Simulation summary

Within DFT-r2SCAN, K2CdPH (P21/m) is found to have a field gradient Vzz (Cd) of 5.44 ×10²¹ V/m², a field gradient's asymmetry (Cd) of 0.76, a field gradient Vzz (P) of -2.90 ×10²¹ V/m², a field gradient's asymmetry (P) of 0.71, a field gradient Vzz (H) of 0.27 ×10²¹ V/m² and a field gradient's asymmetry (H) of 0.11.
CsAu3Ga2 intermetallic (Pnma) was studied in DFT-r2SCAN, where its field gradient Vzz (Cs) equals -7.54 ×10²¹ V/m², its field gradient's asymmetry (Cs) equals 0.22, its quadrupole coupling size (Cs) equals 0.625 MHz, its highest NQR line (Cs) equals 0.133 MHz, its field gradient Vzz (Ga) equals -2.83 ×10²¹ V/m² and its field gradient's asymmetry (Ga) equals 0.94.
Y2Pd3Pt3 intermetallic (Pmmm) was studied in DFT-r2SCAN, where its field gradient Vzz (Y) equals -1.41 ×10²¹ V/m² and its field gradient's asymmetry (Y) equals 0.89.
CaLaNi2Pt6B2 (Cmmm) was studied in DFT-r2SCAN, where its field gradient Vzz (Ca) equals 2.56 ×10²¹ V/m², its field gradient's asymmetry (Ca) equals 0.27, its quadrupole coupling size (Ca) equals 2.53 MHz, its highest NQR line (Ca) equals 0.538 MHz, its field gradient Vzz (La) equals 14.1 ×10²¹ V/m² and its field gradient's asymmetry (La) equals 0.11.
C4H20MnN2O10S2 (P-1) was studied in r²SCAN+U+rVV10, where its field gradient Vzz (N) equals -3.18 ×10²¹ V/m², its field gradient's asymmetry (N) equals 0.87, its quadrupole coupling size (N) equals 1.57 MHz, its highest NQR line (N) equals 1.52 MHz, its field gradient Vzz (Mn) equals 0.78 ×10²¹ V/m² and its field gradient's asymmetry (Mn) equals 0.96.
Rb3KCu2Sb2 (Pm) was studied in r²SCAN+rVV10, where its field gradient Vzz (K) equals 0.38 ×10²¹ V/m², its field gradient's asymmetry (K) equals 0.29, its quadrupole coupling size (K) equals 0.553 MHz, its highest NQR line (K) equals 0.281 MHz, its field gradient Vzz (Cu) equals -8.37 ×10²¹ V/m² and its field gradient's asymmetry (Cu) equals 0.10.
the sodium barium indium telluride NaBaInTe3 (P2_1/m) was studied in r²SCAN+rVV10, where its field gradient Vzz (Na) equals 0.31 ×10²¹ V/m², its field gradient's asymmetry (Na) equals 0.37, its quadrupole coupling size (Na) equals 0.782 MHz, its highest NQR line (Na) equals 0.400 MHz, its field gradient Vzz (Ba) equals 4.81 ×10²¹ V/m² and its field gradient's asymmetry (Ba) equals 0.32.
Within DFT-r2SCAN, the indium titanium niobium oxide InTiNbO6 (P-31c) is found to have a field gradient Vzz (In) of 0.142 ×10²¹ V/m², a field gradient's asymmetry (In) of 0.00, a quadrupole coupling size (In) of 2.64 MHz, a highest NQR line (In) of 0.441 MHz, a field gradient Vzz (Ti) of 1.21 ×10²¹ V/m² and a field gradient's asymmetry (Ti) of 0.00.
Within DFT-r2SCAN, Mg3Rh2Cd3 (P-62m) is found to have a field gradient Vzz (Mg) of 2.09 ×10²¹ V/m², a field gradient's asymmetry (Mg) of 0.54, a quadrupole coupling size (Mg) of 10.0 MHz, a highest NQR line (Mg) of 2.87 MHz, a field gradient Vzz (Rh) of -2.64 ×10²¹ V/m² and a field gradient's asymmetry (Rh) of 0.00.
Within DFT-r2SCAN, the barium magnesium fluoride Ba2MgF6 (P2_1/c) is found to have a field gradient Vzz (Ba) of -5.86 ×10²¹ V/m², a field gradient's asymmetry (Ba) of 0.43, a quadrupole coupling size (Ba) of 33.4 MHz, a highest NQR line (Ba) of 17.2 MHz, a field gradient Vzz (Mg) of 0.76 ×10²¹ V/m² and a field gradient's asymmetry (Mg) of 0.53.
Within r²SCAN+rVV10, CsAgPuSeS2 (P2_1/m) is found to have a field gradient Vzz (Se) of -12.6 ×10²¹ V/m² and a field gradient's asymmetry (Se) of 0.38.
Sc5Ni4Zn intermetallic (P4/mmm) was studied in DFT-r2SCAN, where its field gradient Vzz (Zn) equals -0.47 ×10²¹ V/m², its field gradient's asymmetry (Zn) equals 0.00, its quadrupole coupling size (Zn) equals 1.39 MHz and its highest NQR line (Zn) equals 0.418 MHz.